Calculated properties

Crystal; Space group; Method; Result
orthorhombic Cu2SnSeS2; Cmc21; r²SCAN; "states at the Fermi level per eV per atom of its element (Cu 3d) 0.006; states at the Fermi level per eV per atom of its element (Sn 5s) 0.00; states at the Fermi level per eV per atom of its element (Sn 5p) 0.00; states at the Fermi level per eV per atom of its element (Se 4p) 0.003; states at the Fermi level per eV per atom of its element (S 3p) 0.005"
hexagonal SrNiZn; P-6m2; r²SCAN; "states at the Fermi level per eV per atom of its element (Sr 4d) 0.40; states at the Fermi level per eV per atom of its element (Ni 3d) 0.40; states at the Fermi level per eV per atom of its element (Zn 3d) 0.009"